- Sn₂CSi [No. 115]: PET-OMAD-S (machine-learned potential) cell volume V (4 atoms) 84.09 Å³
- CoSn₂ [No. 70]: DFT-PBEsol volume of the unit cell 858.8 Å³, number of atoms in the cell 48
- Cu3TaSe2STe [Cm]: DFT-PBEsol volume of the conventional unit cell 355.1 Å³, number of formula units Z 2
- IrO₃F [No. 14]: r²SCAN+rVV10 volume of the conventional unit cell (20 atoms) 244.0 Å³
- BeHg₃Te₂S₂ [No. 38]: r²SCAN+D3(BJ) unit cell volume 427.8 Å³, number of atoms in the cell 16, volume per atom 26.74 Å³
- WPt5 [P4/mmm]: OFR2 volume of the unit cell 90.94 Å³, number of atoms in the cell 6
- La₄IrGe₂ [No. 12]: DFT-r2SCAN cell volume (14 atoms) 394.5 Å³
- Ba₂ScHO₃ [No. 107]: DFT-r2SCAN unit cell volume (Z = 2) 234.4 Å³, volume per atom 16.74 Å³